Computed values

| Compound | Space group | Theory | Result |
|---|---|---|---|
| tetragonal NbRh5Ga4 intermetallic | P4/mmm | DFT (r2SCAN) | unscreened Drude plasma energy 4.53 eV; minimum principal-axis bare plasma energy ħω_p,min 4.08 eV; energy of the lowest plasmon mode 20.36 eV; opaque-surface solar absorptance α_sol 44 %; luminous transmittance of a 10 nm thick film 24 %; hyperbolic bandwidth 0.00 eV |
| tetragonal Ag9In2Sn intermetallic | P4/mmm | DFT (r2SCAN) | unscreened Drude plasma energy 7.62 eV; minimum principal-axis bare plasma energy ħω_p,min 7.23 eV; negative of the ratio of the real to the imaginary part of the permittivity at 633 nm 3.2; opaque-surface solar absorptance α_sol 17 %; luminous transmittance of a 10 nm thick film 41 %; hyperbolic bandwidth 0.00 eV |
| trigonal PtAg2 intermetallic | P-3m1 | DFT (r2SCAN) | unscreened Drude plasma energy 7.13 eV; minimum principal-axis bare plasma energy ħω_p,min 5.81 eV; negative of the ratio of the real to the imaginary part of the permittivity at 633 nm 0.78; opaque-surface solar absorptance α_sol 28 %; luminous transmittance of a 10 nm thick film 33 %; mean interband ε″ (800–2500 nm) 29 |
| hexagonal Hf4AuC2As | P-6m2 | DFT (r2SCAN) | unscreened Drude plasma energy 3.64 eV; minimum principal-axis bare plasma energy ħω_p,min 1.24 eV; energy of the lowest plasmon mode 18.98 eV; negative of the ratio of the real to the imaginary part of the permittivity at 633 nm 0.10; opaque-surface solar absorptance α_sol 46 %; luminous transmittance of a 10 nm thick film 42 % |